DFT results

DFT (r2SCAN) run on monoclinic Zr4Co2In5 (P2/m) finished: D(E_F) = 0.34 per eV per atom
DFT (r2SCAN) run on Na2Tl (C2221) finished: imaginary dielectric function ε_2 (interband only) at 0.5 eV = 54, imaginary dielectric function ε_2 (interband only) at 0.75 eV = 66, imaginary dielectric function ε_2 (interband only) at 1 eV = 45, imaginary dielectric function ε_2 (interband only) at 1.25 eV = 39, imaginary dielectric function ε_2 (interband only) at 1.5 eV = 26, imaginary dielectric function ε_2 (interband only) at 2 eV = 18
DFT (r2SCAN) run on trigonal SrCaPd2P2 (P-3m1) finished: principal EFG component V_zz at the Sr site = -3.17 ×10²¹ V/m², asymmetry parameter of the electric field gradient at Sr = 0.00, magnitude of C_Q(Sr) = 23.3 MHz, highest-frequency Sr NQR line = 3.89 MHz, principal EFG component V_zz at the Ca site = -0.78 ×10²¹ V/m², asymmetry parameter of the electric field gradient at Ca = 0.00
r2SCAN+rVV10 run on TiNiPt2AlGa (Pmm2), 1 + 1 superlattice finished: DOS near E_F (about ±0.4 eV) = 0.631 states/eV per atom
M05-2X run on rhombohedral Ba2ScBiO6 (R-3) finished: computed lowest direct bandgap = 6.964 eV
r2SCAN+rVV10 with HSE06 band edges run on tetragonal Zn2SnSe4 (I-4), Sn self-interstitial (Sn_i) (remark: further charges may be stable) finished: transition level ε(4+/3+) measured from the VBM = 0.19 eV, transition level ε(4+/3+) measured down from the CBM = 1.58 eV, transition level ε(2+/0) measured from the VBM = 1.25 eV, transition level ε(2+/0) measured down from the CBM = 0.52 eV
r2SCAN+D4 run on tetragonal Hg2GeTe4 (I-4) finished: net magnetic moment μ = 0.00 μB per atom
r2SCAN+SOC run on orthorhombic Ba2InAsS5 (Cmc2_1), holes finished: S at carrier concentration 1e+18 cm⁻³ and T = 300 K = 599 μV/K, S at carrier concentration 1e+19 cm⁻³ and T = 300 K = 401 μV/K, S at carrier concentration 1e+20 cm⁻³ and T = 300 K = 205 μV/K, S at carrier concentration 1e+21 cm⁻³ and T = 300 K = 41 μV/K
DFT (r2SCAN) run on NiCu3Be4 (I4/mmm) finished: computed band-gap energy = 0.00 eV
DFT (r2SCAN) run on cubic Ag3AuSeS (I2_13) finished: convex hull distance ΔE_hull = 5 meV atom⁻¹, cohesive energy (E_coh) = 3.06 eV/atom, calculated density = 8.64 g cm⁻³, spin-orbit-corrected formation energy per atom = -0.131 eV/atom
DFT (r2SCAN) run on orthorhombic V11Mo(001) surface (Immm), 6.3 Å film finished: DOS near E_F (about ±0.2 eV) = 1.499 states/eV per atom
HSE06+SOC run on monoclinic ordered In0.5Al0.5Se (C2/c), electrons finished: peak thermoelectric power factor per relaxation time at room temperature = 2.7 ×10¹⁰ W/(m K² s), peak thermoelectric power factor per relaxation time at 600 K = 9.4 ×10¹⁰ W/(m K² s), peak thermoelectric power factor per relaxation time at 900 K = 19 ×10¹⁰ W/(m K² s)